Crystal; Space group; Method; Remark; Result
SrYGaTe₄; I4/mcm, no. 140; DFT (r2SCAN); -; unit cell volume (28 atoms) 901.9 Å³
Li₂EuGeS₄; I4̄2m, no. 121; DFT (r2SCAN); -; unit cell volume (16 atoms) 328.3 Å³
CuCd2InS4; Cm; hybrid DFT (HSE06); -; unit cell volume (16 atoms) 377.1 Å³
wurtzite HgTe; P63mc; DFT (PBE); -; "unit cell volume 146.6 Å³; number of formula units Z 2"
CsTaS₄; P2₁, no. 4; hybrid DFT (HSE06); -; "unit cell volume 413.0 Å³; number of formula units Z 2"
ScSn₂NbO₆; R3, no. 146; r2SCAN+rVV10; -; unit cell volume (hexagonal axes, 30 atoms) 490.5 Å³
ScHO; F4̄3m, no. 216; DFT (r2SCAN); -; unit cell volume (12 atoms) 117.1 Å³
Ga₄BAs₅; R3m, no. 160; r2SCAN+D4; -; "unit cell volume (hexagonal axes, 30 atoms) 620.9 Å³; volume per atom 20.70 Å³"
AgAlSe2; P-4m2; DFT (PBEsol); -; "unit cell volume 96.27 Å³; number of atoms in the cell 4"
TaW3Mo4; Pmmm; SCAN+rVV10; -; "unit cell volume 125.9 Å³; number of atoms in the cell 8; volume per atom 15.74 Å³"
NaMgCrF₆; P3̄1c, no. 163; r2SCAN+U; -; "unit cell volume 222.7 Å³; number of atoms in the cell 18"
CdHgS2; P3m1; hybrid DFT (HSE06); -; unit cell volume (12 atoms) 308.9 Å³
ordered Sn₀.₄Ge₀.₆; C2/m, no. 12; DFT (r2SCAN); -; "unit cell volume (20 atoms) 549.8 Å³; volume per atom 27.49 Å³"
PbZnSSe; P3m1, no. 156; PET-OMat-S (machine-learned potential); -; unit cell volume (Z = 1) 117.1 Å³
Ta₂TiGeSi₅; C2, no. 5; PET-OMat-S (machine-learned potential); -; "unit cell volume 266.9 Å³; number of formula units Z 2"
ZnSnO3; C2/m; SevenNet-l3i5+D3(BJ) (machine-learned potential); -; "unit cell volume 249.7 Å³; number of formula units Z 4"
SrTiO3; P4mm; DFT (PBE); -; unit cell volume (5 atoms) 61.60 Å³
SiO2; Cc; rigid-ion Morse (force field); doubtful: it relaxed to a cell whose proportions differ from the given one's by over 8%; "unit cell volume 352.8 Å³; number of atoms in the cell 24"
Zr₅Cu₃; P4/mmm, no. 123; DFT (r2SCAN); -; unit cell volume (8 atoms) 150.3 Å³
MnPt₂Co₃; C2/m, no. 12; PET-OMat-S (machine-learned potential); -; "unit cell volume 143.7 Å³; number of formula units Z 2"
MgMn₂Hg₂Te₅; Imm2, no. 44; DFT (r2SCAN); not the ground state; unit cell volume (20 atoms) 673.4 Å³
Ac₃AlO₆; Cmc2₁, no. 36; hybrid DFT (HSE06); -; "unit cell volume 680.0 Å³; number of atoms in the cell 40"
RbHf2N3; I4/mmm; DFT (r2SCAN); -; unit cell volume (Z = 2) 187.0 Å³
AuB; P3̄m1, no. 164; DFT-LDA; -; "unit cell volume 48.32 Å³; number of formula units Z 2"
Cu₂NiSiSe₂Te₂; C2, no. 5; PET-OMat-S (machine-learned potential); -; unit cell volume (16 atoms) 368.6 Å³
ZrFe₄P₂; P4₂/mnm, no. 136; DFT (r2SCAN); -; "unit cell volume (14 atoms) 179.8 Å³; volume per atom 12.84 Å³"
Ti₅Co₈Rh₂In₅; I4/mmm, no. 139; DFT (r2SCAN); -; "unit cell volume (40 atoms) 573.2 Å³; volume per atom 14.33 Å³"
ZnAlPO; P1, no. 1; r2SCAN+rVV10; -; "unit cell volume 1227 Å³; number of atoms in the cell 80"
Ge₂H₇N₃O₂; P1̄, no. 2; r2SCAN+D3(BJ); -; "unit cell volume 297.1 Å³; number of atoms in the cell 28; volume per atom 10.61 Å³"
Sc₅SiTe₅; C2/m, no. 12; r2SCAN+rVV10; -; "unit cell volume 575.3 Å³; number of atoms in the cell 22"
InGaSe2; Imm2; rev-vdW-DF2; -; "unit cell volume 876.2 Å³; number of formula units Z 8; volume per atom 27.38 Å³"
ordered PdGe₀.₂₅Si₀.₇₅; Cmc2₁, no. 36; DFT (PBE); -; unit cell volume (32 atoms) 499.6 Å³